Compound, Symmetry, Functional, Remark, Result
HgAuLu2, Fm-3m, DFT (r2SCAN), -, net magnetic moment 0.00 μB per formula unit
Ni2CoTeO6, R3, hybrid DFT (HSE06), other calculations of this phase find no net moment, net magnetic moment 3.0 μB per formula unit
Ni3Co5, P63/mmc, DFT (r2SCAN), -, net moment per formula unit 11.40 μB
CrBe7Ag16Ge8S32, I-4, r2SCANh, the magnetic order is undecided, magnetic moment per formula unit 4.00 μB
Rh3H8, I4/mmm, DFT (r2SCAN), -, magnetic moment 0.00 μB/formula unit
NbV2MoS6, R3, optB86b-vdW, another spin order may be lower, magnetic moment per formula unit 0.67 μB
Al5Fe3, P4/mmm, DFT (r2SCAN), -, total magnetic moment 0.00 μB/formula unit
SrFeRhSi2, I-4m2, DFT (r2SCAN), -, total spin moment 0.00 μB per formula unit
FeB (iron monoboride), Cmcm, mBEEF, -, magnetic moment per formula unit 1.83 μB
Mn2GeAl, P4/mmm, DFT (LDA), other calculations of this phase find no net moment, net magnetic moment 2.36 μB/formula unit
Mn5VTi2B2, P4/mbm, DFT (r2SCAN), -, net magnetic moment 6.71 μB per formula unit
IrMnCaO4, P2/m, r2SCAN+SOC, another spin order may be lower, magnetic moment 4.00 μB/formula unit
Li2Cr2O7 (lithium dichromate), P21/c, r2SCAN+rVV10, -, total magnetic moment per formula unit 0.00 μB
GaFeMgO4, Imma, r2SCAN+U, -, net magnetic moment 0.00 μB per formula unit
Sn2AuNi2Mn2, P-4m2, DFT (r2SCAN), -, total magnetic moment per formula unit 8.64 μB
BaCuTeF, P4/nmm, DFT (r2SCAN), -, magnetic moment 0.00 μB/formula unit
InRh2Sc, P63/mmc, DFT (r2SCAN), -, total magnetic moment per formula unit 0.00 μB
In4As3P, P-43m, r2SCAN+rVV10, -, net magnetic moment 0.00 μB per formula unit
Sc4SiS2, R-3m, r2SCAN+rVV10, -, magnetic moment 1.46 μB per formula unit
Al2Fe2Sr4O11, Cmmm, r2SCAN+U, -, total spin moment 0.00 μB/formula unit
Ti3C2H, R3m, DFT (r2SCAN), -, magnetic moment 0.00 μB per formula unit
MnMg6CuO8, P4/mmm, r2SCAN+U, -, total magnetic moment 5.47 μB per formula unit
MnNbSi, P-62m, r2SCAN+rVV10, -, total magnetic moment 0.00 μB/formula unit
SnCoFeSc, F-43m, DFT (r2SCAN), -, total spin moment 0.00 μB/formula unit